We ran HSE06 hybrid DFT on Mg4MnO5 (#12) and found that its electronic part of the relative permittivity (ε_el) is 3.28, its refractive index is 1.81, its birefringence is 0.006, its reflectance in the transparent region below the gap is 0.083 and its electronic polarizability volume is 9.94 Å³ per formula unit.